DFT results

Ta2Mo2O11 (space group R-3m)
functional: r2SCAN+D4
bulk modulus: 53 GPa

CsCe(BO3)(CO3) (space group P2/c)
functional: r2SCAN+rVV10
bulk modulus: 63 GPa